compound & symmetry & case & method & remark & result \\
\hline
NpH3CPO5 & P-1 & - & r2SCAN+rVV10 & - & c-axis electron effective mass 5.1 m0; electron effective mass me* (2° off the b-axis) 7.7 m0 \\
MgSe2 & Pnnm & - & PBEsol & - & volume 22.8 A^3/atom \\
ZrSnS4 & Pmn21 & - & r2SCAN+rVV10 & - & density of states effective mass of holes 2.9 m0; effective density of states for holes at T = 300 K 1.2e+20 per cm³; ΔE(VB1–VB2) 0.10 eV \\
CuRb3Te2 & R-3c & - & r2SCAN+rVV10 & - & principal component of the electric field gradient at the rubidium site 3.07 ×10²¹ V/m²; EFG asymmetry parameter η at the Rb site 0.51; abs(CQ) for Rb 9.91 MHz; maximum rubidium nuclear quadrupole resonance (NQR) frequency 5.16 MHz; principal component of the electric field gradient at the copper site -8.64 ×10²¹ V/m²; EFG asymmetry parameter η at the Cu site 0.00 \\
ordered Ta0.5Nb0.5C & R-3m & - & r2SCAN & - & principal component of the electric field gradient at the tantalum site 0.69 ×10²¹ V/m²; EFG asymmetry parameter η at the Ta site 0.00; abs(CQ) for Ta 52.7 MHz; maximum tantalum nuclear quadrupole resonance (NQR) frequency 11.3 MHz; principal component of the electric field gradient at the niobium site -0.24 ×10²¹ V/m²; EFG asymmetry parameter η at the Nb site 0.00 \\
UGaBa2O6 & Fm-3m & - & r2SCAN+U & - & largest on-site spin moment (sphere-integrated) 0.89 μB \\
Sn5S2Te3 & Cm & - & r2SCAN & without LO-TO splitting & highest Γ-point phonon frequency 209 cm^-1 \\
Th3GeSi4 & Amm2 & - & HSE06 & - & volume 21.8 A^3/atom \\
ZnCdTaN3 & Cm & - & HSE06 & - & calculated direct band gap 2.984 eV; median optical transition energy 7.132 eV \\
Sn2Pd4ScY & R-3m & - & r2SCAN & - & average volume of yttrium atoms by Bader partitioning 14.4 Å³; average volume of scandium atoms by Bader partitioning 10.4 Å³; average volume of palladium atoms by Bader partitioning 20.6 Å³; average volume of tin atoms by Bader partitioning 20.5 Å³ \\
TiGa4O8 & C2/m & v_O defect, atomic position 4i: 0.17, 0, 0.22 & DD-RSH-CAM & further charges may be stable & double donor level (+/2+) above Ev 4.42 eV; donor level (0/+) above Ev 5.04 eV; donor level (0/+) below Ec 0.82 eV \\
ordered Ba0.5Sr3.5MnTi3O12 & Amm2 & - & r2SCAN+U shifted to the HSE06 gap & - & calculated absorption threshold measured from the band-gap energy 0.42 eV; optical absorption edge at 10 μm⁻¹ (direct transitions only) 3.64 eV; α_direct at λ = 589 nm 0.00 per μm; ideal PCE at 0.5 μm absorber thickness (direct transitions only) 8.0 % \\